First-principles data

crystal & space group & functional & result \\
\hline
inverse perovskite LiBaH$_3$ & - & PBEsol+D3(BJ) & unit cell volume (5 atoms) 58.35 Å³ \\
Ti2Ir2SnS & I-42d & r²SCAN & unit cell volume 428.2 Å³; number of formula units Z 4 \\